First-principles data

Th3Sb2As2 in I213, cubic / r2SCAN+rVV10 / density: 9.45 g/cm³ / energy above competing phases: 46 meV/atom / cohesive energy: 5.69 eV/atom / states at Fermi level: 0.02 per eV per atom
a-Fe75Ta16W9 (at.%) / r2SCAN (remark: a learned potential made the glass) / density: 10.999 g/cm³ / mean coordination: 12.75 / mean bond length: 2.674 Å / formation energy: 0.182 eV/atom
melt-quenched amorphous ZnO-Ga2O3-In2O3 (molar ratio 77.3:12.3:10.4) / r2SCAN+rVV10 (remark: a learned potential made the glass) / density: 5.723 g/cm³ / Young's modulus: 94.098 GPa / mean coordination of the cations: 4.410 / mean bond length: 1.996 Å / formation energy: -1.684 eV/atom
anglesite (lead sulfate) in Pnma, orthorhombic / r2SCAN / density: 6.30 g/cm³; vs experimental value: density = 6.323 g/cm³ (anglesite)
BaLaSbO5 in Pna21, orthorhombic / r2SCAN / density: 6.54 g/cm³ / energy above competing phases: 54 meV/atom / cohesive energy: 5.55 eV/atom
LiAlGeS4 in I-4 / r2SCAN+rVV10 / density: 2.65 g/cm³ / energy above competing phases: 12 meV/atom / cohesive energy: 4.10 eV/atom
La3AlCrS7 in P21 / r2SCAN / density: 4.33 g/cm³
Ba4TiIr2O12 in R-3m, rhombohedral / r2SCAN / density: 6.82 g/cm³ / energy above competing phases: 66 meV/atom / cohesive energy: 5.46 eV/atom
HgSi2O5 in P21/c, monoclinic / r2SCAN / density: 4.38 g/cm³ / energy above competing phases: 33 meV/atom / cohesive energy: 5.33 eV/atom
Cs2Ge2BrCl5 in Cm, monoclinic / r2SCAN / density: 3.484 g/cm³ / mean distance to the nearest neighbour: 2.733 Å / lattice constant a: 13.89 Å / lattice constant b: 4.117 Å / lattice constant c: 11.14 Å / β of the conventional cell: 90.46 °
amorphous In45Sn24Ga21Ge10 oxide / r2SCAN+rVV10 (remark: a learned potential made the glass) / density: 6.316 g/cm³ / Young's modulus: 107.165 GPa / mean coordination of the cations: 5.455 / mean bond length: 2.059 Å / formation energy: -1.821 eV/atom
BaSrCu4O6 in C2/m, monoclinic / r2SCAN / density: 5.648 g/cm³ / mean distance to the nearest neighbour: 2.011 Å / lattice constant a: 7.931 Å / lattice constant b: 7.434 Å / lattice constant c: 6.070 Å / β of the conventional cell: 109.1 °